First-principles data

We ran r²SCAN on Bi4V2O11 (space group P-1) and found that its distance to the convex hull is 11 meV per atom, its E_coh is 4.80 eV/atom, its density ρ is 7.41 g/cm³ and its ΔEf with SOC is -1.758 eV/atom.

We ran r2SCAN+U+rVV10 on KHg2MnBr8 (space group P-1) and found that its distance to the convex hull is 59 meV per atom, its density ρ is 5.11 g/cm³ and its ΔEf with SOC is -0.866 eV/atom.

When Ag2InAl2 (space group P4/mbm) is calculated with r²SCAN, the minimum Ag–Al interatomic distance is 2.76 Å and the distance between nearest indium atoms is 2.80 Å.

We ran r²SCAN on a-Si25.7Sr10.4B5.4O35.7N22.8 (remark: a learned potential made the glass) and found that its static k value is 8.771.